We ran r²SCAN on Ca4MgGa3 (space group P4/mmm, No. 123) and found that its 4s orbital population per Ga atom (occupied states) is 1.6, its mean energy of the filled gallium 4s states measured from the Fermi level is -5.76 eV, its 4p orbital population per Ga atom (occupied states) is 3.0 and its mean energy of the filled gallium 4p states measured from the Fermi level is -1.36 eV.

We ran r2SCAN+rVV10 on TaOBr2Cl (space group C2/m, No. 12) and found that its 5d orbital population per Ta atom (occupied states) is 2.7, its occupied Ta 5d band centre relative to the VBM is -3.32 eV, its 2p orbital population per O atom (occupied states) is 4.8, its occupied O 2p band centre relative to the VBM is -3.14 eV, its 4p orbital population per Br atom (occupied states) is 5.2 and its occupied Br 4p band centre relative to the VBM is -1.55 eV.

We ran r2SCAN+rVV10 on C18H17NO (space group P-1, No. 2) and found that its 2p orbital population per N atom (occupied states) is 3.3 and its occupied N 2p band centre relative to the VBM is -5.17 eV.

When TlPm(SO4)2 (space group C2/m, No. 12) is calculated with r²SCAN, the 6s orbital population per Tl atom (occupied states) is 2.0, the occupied Tl 6s band centre relative to the VBM is -1.78 eV, the 6p orbital population per Tl atom (occupied states) is 0.4, the occupied Tl 6p band centre relative to the VBM is -3.24 eV, the 5d orbital population per Pm atom (occupied states) is 1.1 and the occupied Pm 5d band centre relative to the VBM is -4.07 eV.

We ran r²SCAN on MgAg2Ga (space group P4/mmm, No. 123) and found that its 4d orbital population per Ag atom (occupied states) is 9.8, its mean energy of the filled silver 4d states measured from the Fermi level is -5.45 eV, its 4s orbital population per Ga atom (occupied states) is 1.5, its mean energy of the filled gallium 4s states measured from the Fermi level is -6.03 eV, its 4p orbital population per Ga atom (occupied states) is 2.6 and its mean energy of the filled gallium 4p states measured from the Fermi level is -3.38 eV.

When Sr2CeTaO6 (space group P21/c, No. 14) is calculated with r2SCAN+U, the 2p orbital population per O atom (occupied states) is 5.0 and the occupied O 2p band centre relative to the VBM is -4.59 eV.

We ran r²SCAN on Ba2Ni2Ga3 (space group C2/m, No. 12) and found that its 4p orbital population per Ga atom (occupied states) is 2.6 and its mean energy of the filled gallium 4p states measured from the Fermi level is -2.75 eV.

When Y6Mg23Sb (space group Fm-3m) is calculated with r²SCAN, the 4d orbital population per Y atom (occupied states) is 2.6, the mean energy of the filled yttrium 4d states measured from the Fermi level is -1.36 eV, the 5s orbital population per Sb atom (occupied states) is 1.5, the mean energy of the filled antimony 5s states measured from the Fermi level is -9.71 eV, the 5p orbital population per Sb atom (occupied states) is 3.9 and the mean energy of the filled antimony 5p states measured from the Fermi level is -2.89 eV.